DFT results

At the r2SCAN level, Nb2In [I4/mmm] shows a cell volume V of 116.2 Å³, a number of formula units Z of 2 and a volume per atom of 19.36 Å³.
At the r2SCAN level, InAl3N2As2 [P-4m2] shows a cell volume V of 131.6 Å³ and a number of formula units Z of 1.